Simulation summary

We ran r²SCAN on Mg2Ir6B (Fm-3m) and found that its density is 16.04 g/cm3, its energy relative to the most stable decomposition products is 43 meV atom⁻¹, its E_coh per atom is 6.13 eV atom⁻¹ and its D(EF) is 0.71 per eV per atom.
When HfTi10MnB24 (Cmmm) is calculated with r²SCAN, the density is 5.19 g/cm3, the energy relative to the most stable decomposition products is 21 meV atom⁻¹, the E_coh per atom is 6.72 eV atom⁻¹ and the D(EF) is 0.09 per eV per atom.
We ran r²SCAN on YMg2Si2 (P4/mmm) and found that its density is 3.19 g/cm3, its energy relative to the most stable decomposition products is 64 meV atom⁻¹, its E_coh per atom is 3.80 eV atom⁻¹ and its D(EF) is 0.31 per eV per atom.
We ran r²SCAN+rVV10 on Ba2Ag3ZnBi4 (P-4m2) and found that its density is 8.68 g/cm3.
We ran r²SCAN+rVV10 on IrAsSe (Pca21) and found that its density is 10.89 g/cm3, its energy relative to the most stable decomposition products is 12 meV atom⁻¹ and its E_coh per atom is 5.07 eV atom⁻¹. Measurements on IrAsSe (pyrite-type derivative) find a density of 10.97 g/cm³ (298 K, X-ray density).
We ran r²SCAN on Ca2Cu2Ga (Immm) and found that its density is 4.49 g/cm3, its energy relative to the most stable decomposition products is -7 meV atom⁻¹, its E_coh per atom is 3.26 eV atom⁻¹ and its D(EF) is 0.42 per eV per atom.
When Fe6PbGe (P4/mmm) is calculated with r²SCAN, the density is 9.43 g/cm3, the energy relative to the most stable decomposition products is 244 meV atom⁻¹, the E_coh per atom is 4.14 eV atom⁻¹ and the D(EF) is 0.46 per eV per atom.
When amorphous Sb33Te54Se13 is calculated with r²SCAN+rVV10 (remark: a learned potential made the glass), the density is 5.738 g/cm3, the Young modulus is 19.582 GPa, the mean coordination is 2.614, the average bond distance is 2.844 Å and the energy of formation ΔEf is -0.024 eV atom⁻¹.